Simulation summary

Crystal & Symmetry & System & Method & Result \\
\hline
Ca$_{3}$GeO$_{5}$ & #215 & using the Sr$_{3}$GeO$_{5}$ cell parameters & r²SCAN & lowest optical phonon at the zone centre (negative if imaginary) -79.00 cm⁻¹; mean electronic relative permittivity 3.255; long-wavelength refractive index (mean over directions) 1.804; birefringence (extraordinary less ordinary index) 0.000 \\
AgCuTl2S4 & I-42m & +3.6% biaxial strain in the (001) plane & PBEsol & lowest optical phonon at the zone centre (negative if imaginary) 44.72 cm⁻¹ \\
Hf$_{2}$ZnN & #166 & (0001)-plane biaxial strain: -1.2% & HSE06 & lowest optical phonon at the zone centre (negative if imaginary) 117.3 cm⁻¹ \\
Ga$_{5}$N$_{2}$As$_{2}$Sb & #160 & (0001)-plane biaxial strain: -1% & r²SCAN & lowest optical phonon at the zone centre (negative if imaginary) 38.06 cm⁻¹ \\
RbMg$_{4}$Sb$_{3}$ & #123 & external pressure of 8 GPa & PET-MAD-S 1.6+D3(BJ) (machine-learned potential) & lowest optical phonon at the zone centre (negative if imaginary) 78.25 cm⁻¹ \\
Sn$_{2}$Se$_{3}$Te & #156 & - & r2SCAN+D3(BJ) & lowest optical phonon at the zone centre (negative if imaginary) 21.38 cm⁻¹ \\
ZrPd$_{2}$ & #139 & using the TiPd$_{2}$ cell parameters & MACE-MPA-0 (machine-learned potential) & lowest optical phonon at the zone centre (negative if imaginary) 164.5 cm⁻¹ \\
In$_{3}$Se$_{2}$SF$_{3}$ & #155 & - & r²SCAN & lowest optical phonon at the zone centre (negative if imaginary) -136.8 cm⁻¹; mean electronic relative permittivity 6.443; long-wavelength refractive index (mean over directions) 2.538 \\